crystal  space group  method  result
La$_{3}$Ag$_{2}$Sn  Cmmm, orthorhombic  r²SCAN  main component V$_{zz}$ of the EFG tensor at Ag 1.96 ×10²¹ V/m²; EFG asymmetry (Ag) 0.54; main component V$_{zz}$ of the EFG tensor at Sn 5.00 ×10²¹ V/m²; EFG asymmetry (Sn) 0.84
CaY5As6  C2/m  r²SCAN+rVV10  main component V$_{zz}$ of the EFG tensor at Ca -0.03 ×10²¹ V/m²
TlPm(SO4)2  C2/m  r²SCAN  main component V$_{zz}$ of the EFG tensor at Tl -4.61 ×10²¹ V/m²; EFG asymmetry (Tl) 0.02; main component V$_{zz}$ of the EFG tensor at S -2.95 ×10²¹ V/m²; EFG asymmetry (S) 0.15; magnitude of C$_{Q}$(S) 4.94 MHz; highest NQR transition frequency for S 2.48 MHz
NbZnAl  Imma, orthorhombic  r²SCAN  main component V$_{zz}$ of the EFG tensor at Nb 2.14 ×10²¹ V/m²; EFG asymmetry (Nb) 0.63; magnitude of C$_{Q}$(Nb) 16.5 MHz; highest NQR transition frequency for Nb 2.67 MHz; main component V$_{zz}$ of the EFG tensor at Zn 1.36 ×10²¹ V/m²; EFG asymmetry (Zn) 0.57
Y$_{3}$Ag$_{4}$AsS$_{8}$  R$\bar{3}$m, rhombohedral  r²SCAN  main component V$_{zz}$ of the EFG tensor at Y 3.46 ×10²¹ V/m²; EFG asymmetry (Y) 0.08; main component V$_{zz}$ of the EFG tensor at As -2.52 ×10²¹ V/m²; EFG asymmetry (As) 0.00; magnitude of C$_{Q}$(As) 19.0 MHz; highest NQR transition frequency for As 9.49 MHz
CsBa$_{2}$NpO$_{5}$  Immm, orthorhombic  r²SCAN+U  main component V$_{zz}$ of the EFG tensor at Cs 16.9 ×10²¹ V/m²; EFG asymmetry (Cs) 0.32; magnitude of C$_{Q}$(Cs) 1.40 MHz; highest NQR transition frequency for Cs 0.297 MHz; main component V$_{zz}$ of the EFG tensor at Ba 9.30 ×10²¹ V/m²; EFG asymmetry (Ba) 0.56
Fr$_{2}$PCl$_{7}$  Fm$\bar{3}$m, cubic  r²SCAN+rVV10  main component V$_{zz}$ of the EFG tensor at Fr 0.00 ×10²¹ V/m²; main component V$_{zz}$ of the EFG tensor at P 0.00 ×10²¹ V/m²
Pb6WO6(BO3)2  Cmcm  r²SCAN+rVV10  main component V$_{zz}$ of the EFG tensor at W 8.85 ×10²¹ V/m²; EFG asymmetry (W) 0.24; main component V$_{zz}$ of the EFG tensor at B 2.65 ×10²¹ V/m²; EFG asymmetry (B) 0.11; magnitude of C$_{Q}$(B) 2.60 MHz; highest NQR transition frequency for B 1.30 MHz
ordered KNa$_{0.5}$Li$_{0.5}$O  Ibam, orthorhombic  r²SCAN  main component V$_{zz}$ of the EFG tensor at K 2.19 ×10²¹ V/m²; EFG asymmetry (K) 0.85; magnitude of C$_{Q}$(K) 3.19 MHz; highest NQR transition frequency for K 1.78 MHz; main component V$_{zz}$ of the EFG tensor at Na -1.56 ×10²¹ V/m²; EFG asymmetry (Na) 0.53
Ti$_{8}$Si  I4/mmm, tetragonal  r²SCAN  main component V$_{zz}$ of the EFG tensor at Si -0.85 ×10²¹ V/m²; EFG asymmetry (Si) 0.00
ZrCo$_{2}$Ga$_{5}$  I4/mmm, tetragonal  r²SCAN  main component V$_{zz}$ of the EFG tensor at Zr 1.55 ×10²¹ V/m²; EFG asymmetry (Zr) 0.00; magnitude of C$_{Q}$(Zr) 6.59 MHz; highest NQR transition frequency for Zr 1.98 MHz; main component V$_{zz}$ of the EFG tensor at Co -1.77 ×10²¹ V/m²; EFG asymmetry (Co) 0.00
InGaMoO$_{6}$  P4$_{2}$nm, tetragonal  r²SCAN  main component V$_{zz}$ of the EFG tensor at In -6.05 ×10²¹ V/m²; EFG asymmetry (In) 0.78; magnitude of C$_{Q}$(In) 113 MHz; highest NQR transition frequency for In 17.9 MHz; main component V$_{zz}$ of the EFG tensor at Ga -1.38 ×10²¹ V/m²; EFG asymmetry (Ga) 0.62
Nb$_{14}$WPd  Cmmm, orthorhombic  r²SCAN  main component V$_{zz}$ of the EFG tensor at W 28.6 ×10²¹ V/m²; EFG asymmetry (W) 0.16; main component V$_{zz}$ of the EFG tensor at Pd -2.86 ×10²¹ V/m²; EFG asymmetry (Pd) 0.72; magnitude of C$_{Q}$(Pd) 45.7 MHz; highest NQR transition frequency for Pd 12.7 MHz
ordered Ba$_{2}$CrW$_{0.5}$Mo$_{0.5}$O$_{6}$  R$\bar{3}$m, rhombohedral  r²SCAN+U  main component V$_{zz}$ of the EFG tensor at Cr 0.101 ×10²¹ V/m²; EFG asymmetry (Cr) 0.00; magnitude of C$_{Q}$(Cr) 0.366 MHz; highest NQR transition frequency for Cr 0.183 MHz; main component V$_{zz}$ of the EFG tensor at W 1.40 ×10²¹ V/m²; EFG asymmetry (W) 0.00
Tl$_{2}$CdI$_{2}$F$_{2}$  I4/mmm, tetragonal  r²SCAN+rVV10  main component V$_{zz}$ of the EFG tensor at Tl 9.31 ×10²¹ V/m²; EFG asymmetry (Tl) 0.00; main component V$_{zz}$ of the EFG tensor at Cd -4.11 ×10²¹ V/m²; EFG asymmetry (Cd) 0.00; main component V$_{zz}$ of the EFG tensor at I 22.7 ×10²¹ V/m²; EFG asymmetry (I) 0.00
CrZrTe4  P2/m  r²SCAN+rVV10  main component V$_{zz}$ of the EFG tensor at Cr 1.90 ×10²¹ V/m²; EFG asymmetry (Cr) 0.50; magnitude of C$_{Q}$(Cr) 6.90 MHz; highest NQR transition frequency for Cr 3.59 MHz; main component V$_{zz}$ of the EFG tensor at Zr -3.71 ×10²¹ V/m²; EFG asymmetry (Zr) 0.36
rhenium heptafluoride  P$\bar{1}$, triclinic  r²SCAN+rVV10  main component V$_{zz}$ of the EFG tensor at Re 17.0 ×10²¹ V/m²; EFG asymmetry (Re) 0.59; magnitude of C$_{Q}$(Re) 798 MHz; highest NQR transition frequency for Re 226 MHz
CaAuGe  Imm2  r²SCAN  main component V$_{zz}$ of the EFG tensor at Ge 7.63 ×10²¹ V/m²; EFG asymmetry (Ge) 0.05; magnitude of C$_{Q}$(Ge) 36.2 MHz; highest NQR transition frequency for Ge 6.03 MHz
KSr$_{2}$AtO$_{6}$  R$\bar{3}$, rhombohedral  r²SCAN  main component V$_{zz}$ of the EFG tensor at K 1.78 ×10²¹ V/m²; EFG asymmetry (K) 0.00; magnitude of C$_{Q}$(K) 2.60 MHz; highest NQR transition frequency for K 1.30 MHz; main component V$_{zz}$ of the EFG tensor at Sr 7.01 ×10²¹ V/m²; EFG asymmetry (Sr) 0.00
PbCrSeO$_{6}$  C2, monoclinic  r²SCAN  main component V$_{zz}$ of the EFG tensor at Se 5.90 ×10²¹ V/m²; EFG asymmetry (Se) 0.15
Hf$_{3}$Cu  P4/mmm, tetragonal  r²SCAN  main component V$_{zz}$ of the EFG tensor at Cu -2.69 ×10²¹ V/m²; EFG asymmetry (Cu) 0.00; magnitude of C$_{Q}$(Cu) 14.3 MHz; highest NQR transition frequency for Cu 7.16 MHz
La8Au2Si  C2/m  r²SCAN  main component V$_{zz}$ of the EFG tensor at Si 2.56 ×10²¹ V/m²
dittmarite-type KNiPO$_{4}$·H$_{2}$O  -  r²SCAN+U  main component V$_{zz}$ of the EFG tensor at K -1.39 ×10²¹ V/m²; EFG asymmetry (K) 0.20; magnitude of C$_{Q}$(K) 2.03 MHz; highest NQR transition frequency for K 1.02 MHz; main component V$_{zz}$ of the EFG tensor at Ni -1.22 ×10²¹ V/m²; EFG asymmetry (Ni) 0.09
Rb$_{2}$KCeBr$_{6}$  P2$_{1}$/c, monoclinic  r²SCAN+U  main component V$_{zz}$ of the EFG tensor at Rb -1.62 ×10²¹ V/m²; EFG asymmetry (Rb) 0.86; magnitude of C$_{Q}$(Rb) 5.22 MHz; highest NQR transition frequency for Rb 2.91 MHz; main component V$_{zz}$ of the EFG tensor at K 0.37 ×10²¹ V/m²; EFG asymmetry (K) 0.72